First-principles data

Task: estimate the r2SCAN+U result for Cs1 F6 Ni1 Zn1 [Imma].
Answer: conventional cell volume 534.6 Å³ and number of formula units Z 4

Q: What does DFT-r2SCAN give for Fe2 Hf1 Sb1 [Fm$\bar{3}$m]?
A: The volume of the conventional unit cell (16 atoms) is 242.1 Å³.

Q: What does r2SCAN+rVV10 give for Nb4 S8 Si1 [F$\bar{4}$3m]?
A: The unit-cell volume is 978.6 Å³ and the number of formula units Z is 4.

Q: What does MACE-MPA-0 (machine-learned potential) give for Cu1 Ni1 Si2 Y1 [I$\bar{4}$m2]?
A: The cell volume V is 155.7 Å³ and the number of formula units Z is 2.

Q: What does TM give for Ba2 Bi1 In1 O6 [R$\bar{3}$]?
A: The volume of the conventional unit cell (hexagonal axes, Z = 3) is 458.8 Å³ and the volume per atom is 15.29 Å³.

Q: What does DFT-r2SCAN give for Eu1 F1 Sb1 Zn1 [P4/nmm]?
A: The cell volume V (Z = 2) is 170.1 Å³ and the volume per atom is 21.26 Å³.

Task: estimate the PET-OMat-S (machine-learned potential) result for Al1 Ga1 N3 Y1 [Imm2].
Answer: volume of the unit cell (12 atoms) 133.9 Å³

Q: What does r2SCAN+rVV10 give for L10 silver antimony telluride?
A: The unit cell volume (Z = 1) is 110.8 Å³.

Task: estimate the DFT-PBEsol result for LaNbO$_{4}$ (lanthanum niobate) [Cmmm].
Answer: cell volume V 174.2 Å³ and number of formula units Z 2

Q: What does DFT-r2SCAN give for K1 Na3 O28 Si8 Ta4 [P1]?
A: The volume of the unit cell is 601.9 Å³, the number of formula units Z is 1 and the volume per atom is 13.68 Å³.

Task: estimate the DFT-PBEsol result for Nb2 Ru1 [P$\bar{3}$m1].
Answer: cell volume 96.02 Å³, number of formula units Z 2 and volume per atom 16.00 Å³

Q: What does PBEsol+U give for Bi1 Ti1 Zr1 [P4/nmm]?
A: The volume of the unit cell (Z = 2) is 131.3 Å³ and the volume per atom is 21.89 Å³.

Q: What does r2SCAN+rVV10 give for NbTe4 [P4/mcc]?
A: The conventional cell volume (10 atoms) is 294.4 Å³ and the volume per atom is 29.44 Å³.

Task: estimate the DFT-r2SCAN result for Ag3 Cd2 Pd4 [Immm].
Answer: cell volume (18 atoms) 300.0 Å³

Task: estimate the DFT-r2SCAN result for F6 Ir1 K1 Na1 [P312].
Answer: volume of the unit cell (9 atoms) 152.8 Å³ and volume per atom 16.98 Å³

Task: estimate the PET-OMAD-S (machine-learned potential) result for GeSb$_{2}$Te$_{4}$ (GST124) [R$\bar{3}$m].
Answer: cell volume V (hexagonal axes) 604.2 Å³ and number of formula units Z 3